r2SCAN gives AgMgAsO$_4$ (#82) (remark: signs depend on the cell's orientation) an EO coefficient r13 of 3.57 pm/V, an EO coefficient r51 of 1.91 pm/V, an EO coefficient r63 of -0.90 pm/V and an EO coefficient r41 of -0.60 pm/V.